Computed values

| crystal | space group | system | functional | result |
|---|---|---|---|---|
| C₁₃H₈F₂O | C2/c | - | r2SCAN+rVV10 | average net Bader charge per C atom 0.14 e; average net Bader charge per H atom 0.10 e; average net Bader charge per O atom -1.19 e; average net Bader charge per F atom -0.69 e |
| AgCl₆CsSn | P312 | 119Sn Mössbauer spectrum | r2SCAN+rVV10 | chemical isomer shift of tin relative to SnO₂ or CaSnO₃ 0.69 mm/s; Sn quadrupole splitting 0.03 mm/s; zz component of the Sn electric-field-gradient tensor in its principal axis system -0.34 ×10²¹ V/m²; tin electric field gradient (EFG) asymmetry parameter 0.00 |